Computed values

| Formula | Space group | Functional | Remark | Result |
|---|---|---|---|---|
| monoclinic Mg-Cr-Pd compound Mg₂CrPd₈ | C2/m | r²SCAN | - | magnetic moment 0.00 μB/formula unit |
| orthorhombic rubidium titanium fluoride (Rb₂TiF₅) | Immm | optB88-vdW | other calculations of this phase find no net moment | total magnetic moment per formula unit 1.00 μB |
| cubic vanadium nickel zinc oxide (VNi₄ZnO₈) | F4̄3m | r²SCAN | another spin order may be lower | magnetic moment 7.0 μB per formula unit |
| rhombohedral Sb₈Se₃ | R3̄m | r²SCAN+rVV10 | - | total spin moment 0.00 μB per formula unit |